Calculated properties

- SiAlLaOxNy glass (Si:Al:La = 59:25:16, O:N = 73:27): r²SCAN+rVV10 (remark: a learned potential made the glass) vibrational entropy (300 K) 1.76 k_B per atom, zero-point energy (ZPE) 95.3 meV/atom
- LiEu2(CN2)I3 (space group Fd-3m): r2SCAN meta-GGA CV,m at 50 K 91.8 J/(mol K), CV,m at 100 K 141.3 J/(mol K), CV,m at 200 K 177.3 J/(mol K), CV,m at 298 K 191.7 J/(mol K), CV,m at 600 K 207.9 J/(mol K), CV,m at 1000 K 216.9 J/(mol K)
- Y6AsP5 (space group C2/m): r2SCAN meta-GGA energy above the convex hull 2 meV/atom, atomization energy per atom 5.57 eV per atom, electronic DOS g(EF) 0.07 per eV per atom, Sommerfeld parameter γ from the bare DOS at EF 2.2 mJ/(mol K²), ρ 4.55 g cm⁻³
- cesium sodium lanthanum fluoride Cs3Na2LaF9 (space group P-3m1): r2SCAN meta-GGA energy above the convex hull 55 meV/atom, atomization energy per atom 4.19 eV per atom, electronic DOS g(EF) 0.47 per eV per atom, Sommerfeld parameter γ from the bare DOS at EF 16.5 mJ/(mol K²), ρ 4.32 g cm⁻³
- magnesium rhodium carbide MgRh3C (space group Pm-3m): r2SCAN meta-GGA energy above the convex hull 0.0 meV/atom, atomization energy per atom 5.40 eV per atom, electronic DOS g(EF) 0.69 per eV per atom, Sommerfeld parameter γ from the bare DOS at EF 8.20 mJ/(mol K²), ρ 8.72 g cm⁻³
- cadmium strontium rhodium oxide CdSr2RhO5 (space group Immm): PBEsol+DMFT Sommerfeld coefficient γ 6.390 mJ/(mol K²)
- Pd-Au-Bi compound Pd4AuBi (space group C2/m): r2SCAN meta-GGA energy above the convex hull 27 meV/atom, atomization energy per atom 3.86 eV per atom, electronic DOS g(EF) 0.44 per eV per atom, Sommerfeld parameter γ from the bare DOS at EF 6.18 mJ/(mol K²), ρ 13.61 g cm⁻³, formation energy with SOC -0.139 eV per atom
- ScSbTe3 (space group Pnma): r²SCAN+rVV10 vibrational entropy at 50 K 42.0 J/(mol K), vibrational entropy at 100 K 97.5 J/(mol K), vibrational entropy at 200 K 172.5 J/(mol K), vibrational entropy at 298 K 220.0 J/(mol K), vibrational entropy at 600 K 305.5 J/(mol K), vibrational entropy at 1000 K 369.0 J/(mol K)